| Crystal | Space group | Case | Theory | Remark | E_m (3D) [eV] |
|---|---|---|---|---|---|
| zinc-blende GaP | F-43m | H diffusing interstitially, charge state -1 | HSE | - | 1.00 |
| zinc-blende ZnS | - | K diffusing interstitially, charge state +1 | RPA+ on r2SCAN's orbitals | The lowest form's or the saddle's largest moves, in the smaller cell and then in HSE06, add up to over 0.8 Å, so HSE06's value is less sure; this method missed its lab check | 0.29 |